Simulation summary

Ca8Pd2Sn [C2/m, no. 12] by r²SCAN → mean Bader atomic volume of calcium 19.2 Å^3, mean Bader atomic volume of palladium 60.2 Å^3, mean Bader atomic volume of tin 68.5 Å^3
Y5GeAs4 [I4/m, no. 87] by r²SCAN → mean Bader atomic volume of yttrium 15.8 Å^3, mean Bader atomic volume of germanium 34.3 Å^3, mean Bader atomic volume of arsenic 33.7 Å^3
La8GeAs3Se4 [R-3m, no. 166] by r2SCAN+rVV10 → mean Bader atomic volume of lanthanum 23.3 Å^3, mean Bader atomic volume of germanium 35.7 Å^3, mean Bader atomic volume of arsenic 35.0 Å^3, mean Bader atomic volume of selenium 34.2 Å^3
Ca3Mg4 [P6_3/m, no. 176] by r²SCAN → mean Bader atomic volume of calcium 19.2 Å^3, mean Bader atomic volume of magnesium 39.0 Å^3